r2SCAN gives Ca2ScGaSe5 (calcium scandium gallium selenide) (space group No. 36) a B/G of 1.83, a P-wave velocity V$_{P}$ of 4.26 km s⁻¹, a speed of sound (transverse waves) of 2.40 km s⁻¹, a v$_{m}$ of 2.66 km s⁻¹, a Debye characteristic temperature of 274 K and a κ$_{L}$,min of 0.60 W/m·K.

r2SCAN+rVV10 with HSE06 band edges predicts that a film of BeTe(110) [F$\bar{4}$3m] on GaS(0001) [P6$_{3}$/mmc] has a valence band offset of BeTe with respect to GaS of 0.623 eV and a conduction band offset of BeTe with respect to GaS of 0.729 eV.

r2SCAN+U gives the cesium thallium iron fluoride CsTl$_{2}$FeF$_{6}$ (space group P2$_{1}$/c) an average partial charge on cesium by Bader partitioning of 0.91 e, an average partial charge on thallium by Bader partitioning of 0.87 e, an average partial charge on iron by Bader partitioning of 2.13 e and an average partial charge on fluorine by Bader partitioning of -0.80 e.

r2SCAN+rVV10 gives InN(0001)A [P6$_{3}$mc] grown on Sb$_{2}$Te$_{3}$(0001) [R$\bar{3}$m] a work of interfacial separation of 1.09 J m-2, a shortest nearest-neighbor distance across the interface of 2.03 angstrom and an interfacial dipole shift of -0.125 eV.

r2SCAN predicts that intermetallic Ta$_{3}$W$_{2}$Cr (space group Cmmm) has a log-log slope of magnetic moment versus volume of 7.40 and a K of 212 GPa.

r2SCAN gives LaCe2Cu4Si4 (space group Immm) a Drude plasma energy ħΩ_p of 2.11 eV, a square root of the mean-square Fermi velocity of 2.27 ×10⁵ m/s, a product of electrical resistivity ρ and carrier mean free path λ of 29.8 ×10⁻¹⁶ Ω m², a smallest intraband plasma frequency of 1.74 eV, a highest plasma frequency ω$_{p}$ in any direction of 2.38 eV and a ρ$_{0λ}$ along the best axis of 26.0 ×10⁻¹⁶ Ω m².

PET-OMAD-S (machine-learned potential) gives Cd1 Hg1 Mg1 Se4 Zn1 (space group Pmm2) (superlattice period 1 + 1) a polycrystalline shear modulus in the Voigt-Reuss-Hill approximation of 16.01 GPa, an isotropic Young's modulus in the Voigt–Reuss–Hill (VRH) scheme of 43.53 GPa, a highest phonon frequency at q = 0 for the cell used in the calculation of 299.3 cm-1, a polycrystalline Poisson's ratio ν (Hill average) of 0.360, a polycrystalline longitudinal elastic wave velocity v$_{l}$ of 3.586 km s⁻¹ and an aggregate shear-wave velocity V$_{S}$ of 1.679 km s⁻¹.

r2SCAN predicts that intermetallic Fe$_{3}$Ni$_{4}$ (space group Immm) has a real dielectric function ε$_{1}$(633 nm) of -4.3 and an imaginary part of the relative permittivity at 633 nm of 28.